Computed values

When monoclinic InPO4·2H2O (temp. 300 K) is calculated with DFT (r2SCAN), the volumetric heat capacity at constant volume is 2.18 MJ/(m³ K).